First-principles data

compound & space group & method & calculated band gap by G0W0, before the exciton [eV] \\
\hline
H8Si9C4O15F6 & No. 1 & G₀W₀@r2SCAN, before the exciton & 7.61 \\
(Se4)(SO3F)2 & P-1 & G₀W₀@r2SCAN, before the exciton & 2.81 \\
beta-Si3N4 & - & G₀W₀@r2SCAN, before the exciton & 6.75 \\